{"compound": "Nb2O3", "space_group": "#148", "system": "(10-11) face", "method": "r2SCAN meta-GGA", "CH4 adsorption energy ΔE_ads in the molecular state from r2SCAN [eV]": -0.23}